At the HSE level, a S-for-O substitution in monoclinic hafnium oxide [#14] shows a transition level above valence band (+4/+2) of 1.46 eV, a transition level below conduction band (+4/+2) of 4.22 eV, a transition level above valence band (+2/0) of 2.02 eV, a transition level below conduction band (+2/0) of 3.66 eV, a transition level above valence band (0/-1) of 5.57 eV and a transition level below conduction band (0/-1) of 0.12 eV.